Computed values

## Cu2MgSnTe4 (I-42m, #121)
r²SCANh results
conventional cell volume: 478.2 Å³
number of formula units Z: 2

## In2AlGaP2As2 (Fmm2, #42)
r2SCAN results
unit cell volume: 773.1 Å³
number of formula units Z: 4
volume per atom: 24.16 Å³

## NiAl (P-3m1, #164)
PBEsol results
unit cell volume: 50.59 Å³
number of formula units Z: 2

## Tm3B5O12 (Pmna, #53)
r2SCAN results
conventional cell volume (Z = 4): 723.2 Å³

## wurtzite InAs (P63mc, #186)
HSE06+D3 results
unit-cell volume (Z = 2): 109.3 Å³
volume per atom: 27.33 Å³

## TaNb2P3 (Imm2)
HISS results
unit-cell volume (24 atoms): 372.3 Å³

## RbLiCu2Te2 (P-3m1, #164)
PBE results
volume of the unit cell: 149.6 Å³
number of formula units Z: 1
volume per atom: 24.94 Å³

## ordered Ta0.5Nb0.5C (R-3m, #166)
r²SCAN+rVV10 results
unit cell volume (hexagonal axes): 133.6 Å³
number of atoms in the cell: 12

## Xe (P63/mmc, #194)
PET-OMAD-S+D3(BJ) (machine-learned potential) results
unit cell volume: 110.1 Å³
number of atoms in the cell: 2

## SrCaAg (C2/m)
PET-OMat-S (machine-learned potential) results
volume of the unit cell: 426.7 Å³
number of atoms in the cell: 12

## ordered GaAs0.8P0.2 (Imm2, #44)
r2SCAN results
cell volume V (20 atoms): 444.4 Å³

## ordered Cd0.875Hg0.125S0.875Se0.125 (R3m, #160)
PBEsol results
volume of the unit cell (hexagonal axes): 1215 Å³
number of atoms in the cell: 48

## Li2Ba2SbAs (P-6m2)
PBEsol results
unit cell volume: 171.2 Å³
number of formula units Z: 1

## LiLaIn3Ga3 (P-4m2, #115)
PBEsol results
cell volume (Z = 1): 171.7 Å³

## CdI2-type TiTe2
PBE results
cell volume V (3 atoms): 88.74 Å³

## InGa5Al4P6Sb4 (Cm, #8)
PBEsol results
cell volume V: 962.9 Å³
number of formula units Z: 2
volume per atom: 24.07 Å³